Calculated properties

crystal & symmetry & theory & result \\
\hline
AgGaAl & #156 & r²SCAN & 4d-projected local density of states at the Fermi level per eV per silver atom 0.046; 4s-projected local density of states at the Fermi level per eV per gallium atom 0.076; 4p-projected local density of states at the Fermi level per eV per gallium atom 0.24; 3p-projected local density of states at the Fermi level per eV per aluminum atom 0.21 \\
BaNiAu$_{11}$ & #12 & r²SCAN & 5d-projected local density of states at the Fermi level per eV per barium atom 0.27; 3d-projected local density of states at the Fermi level per eV per nickel atom 1.13; 5d-projected local density of states at the Fermi level per eV per gold atom 0.076 \\
Sr2Pt4AgGa3 & P-4m2 & r²SCAN & 4d-projected local density of states at the Fermi level per eV per strontium atom 0.38; 5d-projected local density of states at the Fermi level per eV per platinum atom 0.27; 4d-projected local density of states at the Fermi level per eV per silver atom 0.075; 4s-projected local density of states at the Fermi level per eV per gallium atom 0.11; 4p-projected local density of states at the Fermi level per eV per gallium atom 0.50 \\
V$_5$Ga$_4$ & #139 & r²SCAN & 3d-projected local density of states at the Fermi level per eV per vanadium atom 0.67; 4s-projected local density of states at the Fermi level per eV per gallium atom 0.023; 4p-projected local density of states at the Fermi level per eV per gallium atom 0.13 \\
SrMg$_5$Si$_3$ & #63 & r²SCAN & 4d-projected local density of states at the Fermi level per eV per strontium atom 0.024; 3p-projected local density of states at the Fermi level per eV per silicon atom 0.078 \\
HfNi$_{12}$Ga$_3$ & #123 & r²SCAN & 5d-projected local density of states at the Fermi level per eV per hafnium atom 0.17; 3d-projected local density of states at the Fermi level per eV per nickel atom 0.64; 4s-projected local density of states at the Fermi level per eV per gallium atom 0.059; 4p-projected local density of states at the Fermi level per eV per gallium atom 0.12 \\
La$_2$YRh$_4$Ge$_3$ & #115 & r²SCAN & 5d-projected local density of states at the Fermi level per eV per lanthanum atom 0.58; 4f-projected local density of states at the Fermi level per eV per lanthanum atom 0.074; 4d-projected local density of states at the Fermi level per eV per yttrium atom 0.56; 4d-projected local density of states at the Fermi level per eV per rhodium atom 0.36; 4s-projected local density of states at the Fermi level per eV per germanium atom 0.032; 4p-projected local density of states at the Fermi level per eV per germanium atom 0.36 \\
Ba$_2$Ni$_2$Ir & #166 & r2SCAN+rVV10 & 5d-projected local density of states at the Fermi level per eV per barium atom 0.51; 3d-projected local density of states at the Fermi level per eV per nickel atom 0.32; 5d-projected local density of states at the Fermi level per eV per iridium atom 0.37 \\
Ti$_3$NiZn$_2$ & #99 & r²SCAN & 3d-projected local density of states at the Fermi level per eV per titanium atom 0.81; 3d-projected local density of states at the Fermi level per eV per nickel atom 0.30; 3d-projected local density of states at the Fermi level per eV per zinc atom 0.013 \\
Sc$_2$MnCo$_5$B$_2$ & #127 & r²SCAN & 3d-projected local density of states at the Fermi level per eV per scandium atom 0.22; 3d-projected local density of states at the Fermi level per eV per manganese atom 0.29; 3d-projected local density of states at the Fermi level per eV per cobalt atom 0.33; 2p-projected local density of states at the Fermi level per eV per boron atom 0.14 \\
Ba$_4$PdGa & #15 & r²SCAN & 5d-projected local density of states at the Fermi level per eV per barium atom 0.53; 4d-projected local density of states at the Fermi level per eV per palladium atom 0.042; 4s-projected local density of states at the Fermi level per eV per gallium atom 0.014; 4p-projected local density of states at the Fermi level per eV per gallium atom 0.57 \\
LaYNiRh & #38 & r²SCAN & 5d-projected local density of states at the Fermi level per eV per lanthanum atom 0.63; 4f-projected local density of states at the Fermi level per eV per lanthanum atom 0.076; 4d-projected local density of states at the Fermi level per eV per yttrium atom 0.61; 3d-projected local density of states at the Fermi level per eV per nickel atom 0.24; 4d-projected local density of states at the Fermi level per eV per rhodium atom 0.24 \\
Fe$_2$IrPt & #139 & r²SCAN & 3d-projected local density of states at the Fermi level per eV per iron atom 0.54; 5d-projected local density of states at the Fermi level per eV per iridium atom 0.43; 5d-projected local density of states at the Fermi level per eV per platinum atom 0.23 \\
SmPdZn & #189 & r²SCAN & 5d-projected local density of states at the Fermi level per eV per samarium atom 1.06; 4d-projected local density of states at the Fermi level per eV per palladium atom 0.16; 3d-projected local density of states at the Fermi level per eV per zinc atom 0.007 \\
RaNp$_2$F$_{11}$ & #72 & r2SCAN+U & 6d-projected local density of states at the Fermi level per eV per radium atom 0.021; 6d-projected local density of states at the Fermi level per eV per neptunium atom 0.017; 5f-projected local density of states at the Fermi level per eV per neptunium atom 4.42; 2p-projected local density of states at the Fermi level per eV per fluorine atom 0.13 \\
Ni$_8$Zn$_2$In & #12 & r²SCAN & 3d-projected local density of states at the Fermi level per eV per nickel atom 0.89; 3d-projected local density of states at the Fermi level per eV per zinc atom 0.013; 5s-projected local density of states at the Fermi level per eV per indium atom 0.052; 5p-projected local density of states at the Fermi level per eV per indium atom 0.24 \\
Cr5SnS8 & Cm & r²SCAN & 3d-projected local density of states at the Fermi level per eV per chromium atom 0.27; 5s-projected local density of states at the Fermi level per eV per tin atom 0.023; 5p-projected local density of states at the Fermi level per eV per tin atom 0.41; 3p-projected local density of states at the Fermi level per eV per sulfur atom 0.065 \\
Sc7InS5 & Cmcm & r²SCAN & 3d-projected local density of states at the Fermi level per eV per scandium atom 0.97; 5s-projected local density of states at the Fermi level per eV per indium atom 0.017; 5p-projected local density of states at the Fermi level per eV per indium atom 0.21; 3p-projected local density of states at the Fermi level per eV per sulfur atom 0.058 \\
Mg$_{11}$Pd$_4$Au$_9$ & #65 & r²SCAN & 4d-projected local density of states at the Fermi level per eV per palladium atom 0.18; 5d-projected local density of states at the Fermi level per eV per gold atom 0.054 \\
NbWSe$_4$ & #187 & r2SCAN+rVV10 & 4d-projected local density of states at the Fermi level per eV per niobium atom 0.55; 5d-projected local density of states at the Fermi level per eV per tungsten atom 0.054; 4p-projected local density of states at the Fermi level per eV per selenium atom 0.042 \\
Zr$_2$Co$_3$Sn & #194 & r²SCAN & 4d-projected local density of states at the Fermi level per eV per zirconium atom 0.79; 3d-projected local density of states at the Fermi level per eV per cobalt atom 0.34; 5s-projected local density of states at the Fermi level per eV per tin atom 0.009; 5p-projected local density of states at the Fermi level per eV per tin atom 0.11 \\
BaSc$_2$P$_2$ & #139 & r2SCAN+rVV10 & 5d-projected local density of states at the Fermi level per eV per barium atom 0.29; 3d-projected local density of states at the Fermi level per eV per scandium atom 0.71; 3p-projected local density of states at the Fermi level per eV per phosphorus atom 0.044 \\
VPd$_8$In$_2$ & #12 & r²SCAN & 3d-projected local density of states at the Fermi level per eV per vanadium atom 1.39; 4d-projected local density of states at the Fermi level per eV per palladium atom 0.30; 5s-projected local density of states at the Fermi level per eV per indium atom 0.075; 5p-projected local density of states at the Fermi level per eV per indium atom 0.29 \\
K$_3$TlMn$_2$Cl$_9$ & #164 & r2SCAN+U+rVV10 & 6s-projected local density of states at the Fermi level per eV per thallium atom 0.50; 6p-projected local density of states at the Fermi level per eV per thallium atom 0.00; 3d-projected local density of states at the Fermi level per eV per manganese atom 0.042; 3p-projected local density of states at the Fermi level per eV per chlorine atom 0.055 \\